DFT results

| compound | space group | theory | result | expt. |
|---|---|---|---|---|
| alpha-Ga | - | r²SCAN | highest lattice vibrational frequency 242 1/cm; centroid of the phonon DOS 132 1/cm; Debye temperature θD from the average phonon frequency 254 K; widest phononic band gap 21 1/cm; phonon zero-point energy EZP 24.6 meV/atom; constant-volume specific heat (Cv, 298 K) 0.344 kJ/(kg K) | Debye temperature = 320 K (orthorhombic) |
| ReO₂Cl₃ | Pnnm | r2SCAN+rVV10 | highest lattice vibrational frequency 1038 1/cm; frequency of the uppermost LO branch as q → 0 1038 1/cm; centroid of the phonon DOS 288 1/cm; Debye temperature θD from the average phonon frequency 552 K; widest phononic band gap 582 1/cm; phonon zero-point energy EZP 53.5 meV/atom | - |
| Ag₃Bi₃GeS₈ | R3̄m | r²SCAN | highest lattice vibrational frequency 289 1/cm; frequency of the uppermost LO branch as q → 0 282 1/cm | - |
| LiBaZr₂F₁₁ | I4/m | r²SCAN | highest lattice vibrational frequency 620 1/cm; frequency of the uppermost LO branch as q → 0 619 1/cm; centroid of the phonon DOS 286 1/cm; Debye temperature θD from the average phonon frequency 548 K; widest phononic band gap 12 1/cm; phonon zero-point energy EZP 53.1 meV/atom | - |
| NiGa₂Se₄ | P3̄m1 | r2SCAN+rVV10 | highest lattice vibrational frequency 316 1/cm; centroid of the phonon DOS 163 1/cm; Debye temperature θD from the average phonon frequency 314 K; widest phononic band gap 33 1/cm; phonon zero-point energy EZP 30.4 meV/atom; constant-volume specific heat (Cv, 298 K) 0.320 kJ/(kg K) | - |
| Fe2Mo3O12 | Pbcn | r2SCAN+U | highest lattice vibrational frequency 1003 1/cm; frequency of the uppermost LO branch as q → 0 1003 1/cm; centroid of the phonon DOS 385 1/cm; Debye temperature θD from the average phonon frequency 738 K; widest phononic band gap 366 1/cm; phonon zero-point energy EZP 71.5 meV/atom | Fe2Mo3O12 (P21/c): Debye temperature = 250 K (Mossbauer) |
| Ca₂PbSi₃O₉ | P1̄ | r²SCAN | highest lattice vibrational frequency 1075 1/cm; frequency of the uppermost LO branch as q → 0 1072 1/cm; centroid of the phonon DOS 442 1/cm; Debye temperature θD from the average phonon frequency 849 K; widest phononic band gap 100 1/cm; phonon zero-point energy EZP 82.3 meV/atom | - |
| Ca₆Ni₅O₁₅ | P2₁ | r2SCAN+U | highest lattice vibrational frequency 684 1/cm; centroid of the phonon DOS 361 1/cm; Debye temperature θD from the average phonon frequency 692 K; widest phononic band gap 7 1/cm; phonon zero-point energy EZP 67.1 meV/atom; constant-volume specific heat (Cv, 298 K) 0.640 kJ/(kg K) | - |